K2NiF4-type Ca2SiO4(001), 5.8 Å thick layer by HSE06 -> surface energy γ 0.80 J/m2
MoLi4O5(001) (space group C2/c, #15) by r2SCAN+U -> surface energy γ 0.59 J/m2
OsEr2(010) (space group Pnma, #62) by r2SCAN -> surface energy γ 1.26 J/m2
beta-PtO2(100) (space group Pnnm, #58), O termination above Pt by r2SCAN -> surface energy γ 1.99 J/m2